Computed values

Calculations on CaCo2GeP (I4mm, tetragonal) with r2SCAN meta-GGA yield an energy of formation of -0.64 eV per atom. With r2SCAN+rVV10, we obtain for amorphous hafnium lanthanum oxynitride (Hf0.74La0.26O1.203N0.445) (remark: a learned potential made the glass; this method failed its lab check; its conductivities tend to be low) a Allen-Feldman thermal conductivity (100 K) of 0.406 W/(m K), a Allen-Feldman thermal conductivity (150 K) of 0.543 W/(m K), a Allen-Feldman thermal conductivity (200 K) of 0.645 W/(m K), a Allen-Feldman thermal conductivity (250 K) of 0.718 W/(m K), a Allen-Feldman thermal conductivity (400 K) of 0.832 W/(m K) and a Allen-Feldman thermal conductivity (500 K) of 0.867 W/(m K). Calculations on Ca2Au7Ga2 (C2/m) with r2SCAN meta-GGA yield a states at the Fermi level per eV per atom of its element (Ca 3d) of 0.33, a states at the Fermi level per eV per atom of its element (Au 5d) of 0.077, a states at the Fermi level per eV per atom of its element (Ga 4s) of 0.079 and a states at the Fermi level per eV per atom of its element (Ga 4p) of 0.53. With r2SCAN+U, we obtain for Np2SnF11 (Ibam, orthorhombic) a plasma frequency of 0.20 eV, a rms Fermi velocity of 0.27 ×10⁵ m/s, a resistivity times mean free path of 380 ×10⁻¹⁶ Ω m², a lowest plasma frequency of 0.10 eV, a highest plasma frequency of 0.25 eV and a resistivity times mean free path along best axis of 261 ×10⁻¹⁶ Ω m². Calculations on SnNb2F11 (Ibam, orthorhombic) with HSE06 hybrid DFT yield a calculated gap of one spin of 4.20 eV. With r2SCAN meta-GGA, we obtain for NaLiMnSe2 (P3m1, trigonal) a quadrupole coupling size (Li) of 0.109 MHz, a highest NQR line (Li) of 0.055 MHz, a field gradient Vzz (Mn) of -2.21 ×10²¹ V/m², a field gradient's asymmetry (Mn) of 0.19, a quadrupole coupling size (Mn) of 17.7 MHz and a highest NQR line (Mn) of 5.26 MHz. Calculations on Mn and Si on each other's sites in hexagonal Mn5Si3 (charge: 0) with r2SCAN meta-GGA (remark: ends as another defect, in which an exchanged atom lies far from the site that it was given) yield an energy to exchange two nearby atoms of 2.67 eV. Calculations on O_F in LiSeF5 (Cc, monoclinic) (4a site at (0.33, 0.48, 0.3)) with HSE06 hybrid DFT yield a transition level above valence band (+1/0) of 1.95 eV, a transition level below conduction band (+1/0) of 5.21 eV, a transition level above valence band (0/-1) of 2.18 eV and a transition level below conduction band (0/-1) of 4.98 eV.